Simulation summary

TaMnAl (space group Cmcm) was studied in r²SCAN, where its largest site-resolved magnetic moment equals 2.91 Bohr magnetons, its net magnetization equals 0.00 T, its unsigned degree of spin polarisation at E_F equals 0.00 % and its E(lowest non-FM order) − E(FM) equals -145 meV per magnetic atom.